Calculated properties

1. KAgPuS3 (No. 63): r2SCAN+rVV10 electric field gradient Vzz at K 0.48 ×10²¹ V/m², η of the EFG at K 0.00, absolute value of eQV_zz/h at the potassium nucleus 0.699 MHz, highest K NQR frequency 0.349 MHz, electric field gradient Vzz at Ag -4.88 ×10²¹ V/m², η of the EFG at Ag 0.02
2. TmHBrCl (No. 186): r2SCAN+rVV10 electric field gradient Vzz at H -0.57 ×10²¹ V/m², η of the EFG at H 0.00, absolute value of eQV_zz/h at the hydrogen nucleus 0.039 MHz, highest H NQR frequency 0.029 MHz, electric field gradient Vzz at Br 5.53 ×10²¹ V/m², η of the EFG at Br 0.00
3. NaBa3BiO6 (No. 167): r²SCAN electric field gradient Vzz at O 8.79 ×10²¹ V/m², η of the EFG at O 0.07, absolute value of eQV_zz/h at the oxygen nucleus 5.44 MHz, highest O NQR frequency 1.63 MHz
4. NiRh2F11 (No. 45): r2SCAN+U+rVV10 electric field gradient Vzz at Ni 4.34 ×10²¹ V/m², η of the EFG at Ni 0.70, absolute value of eQV_zz/h at the nickel nucleus 17.0 MHz, highest Ni NQR frequency 9.17 MHz, electric field gradient Vzz at Rh 12.4 ×10²¹ V/m², η of the EFG at Rh 0.53
5. Ag2AuBi (P4/mmm): r²SCAN electric field gradient Vzz at Ag -2.00 ×10²¹ V/m², η of the EFG at Ag 0.78, electric field gradient Vzz at Bi -16.5 ×10²¹ V/m², η of the EFG at Bi 0.00, absolute value of eQV_zz/h at the bismuth nucleus 169 MHz, highest Bi NQR frequency 28.1 MHz
6. CsTiPo2 (No. 15): r2SCAN+rVV10 electric field gradient Vzz at Cs 1.70 ×10²¹ V/m², η of the EFG at Cs 0.70, absolute value of eQV_zz/h at the cesium nucleus 0.141 MHz, highest Cs NQR frequency 0.029 MHz, electric field gradient Vzz at Ti -3.02 ×10²¹ V/m², η of the EFG at Ti 0.06
7. Hf2Pt9Sn (No. 123): r²SCAN electric field gradient Vzz at Sn 2.48 ×10²¹ V/m², η of the EFG at Sn 0.00
8. CsKSnF4 (No. 107): r2SCAN+rVV10 electric field gradient Vzz at Cs 9.17 ×10²¹ V/m², η of the EFG at Cs 0.00, absolute value of eQV_zz/h at the cesium nucleus 0.761 MHz, highest Cs NQR frequency 0.163 MHz, electric field gradient Vzz at K -2.69 ×10²¹ V/m², η of the EFG at K 0.00
9. HfTiN (No. 156): r²SCAN electric field gradient Vzz at Hf -0.46 ×10²¹ V/m², η of the EFG at Hf 0.00, absolute value of eQV_zz/h at the hafnium nucleus 37.8 MHz, highest Hf NQR frequency 8.10 MHz, electric field gradient Vzz at Ti -1.51 ×10²¹ V/m², η of the EFG at Ti 0.00
10. MoCr2 (No. 63): r²SCAN electric field gradient Vzz at Mo -1.78 ×10²¹ V/m², η of the EFG at Mo 0.55, absolute value of eQV_zz/h at the molybdenum nucleus 0.947 MHz, highest Mo NQR frequency 0.270 MHz
11. YThOsGa (No. 38): r²SCAN electric field gradient Vzz at Ga 0.57 ×10²¹ V/m², η of the EFG at Ga 0.99, absolute value of eQV_zz/h at the gallium nucleus 2.35 MHz, highest Ga NQR frequency 1.36 MHz
12. Sc2ZrCo (No. 63): r²SCAN electric field gradient Vzz at Sc -2.37 ×10²¹ V/m², η of the EFG at Sc 0.24, absolute value of eQV_zz/h at the scandium nucleus 12.6 MHz, highest Sc NQR frequency 2.68 MHz, electric field gradient Vzz at Zr -2.72 ×10²¹ V/m², η of the EFG at Zr 0.89